Simulation summary

CuMo6Te6 [C2]
functional: r²SCAN+rVV10
E_f: -0.24 eV per atom

CaCu3Ga2Ru2O12 [Pn-3]
functional: r²SCAN+U
E_f: -1.58 eV per atom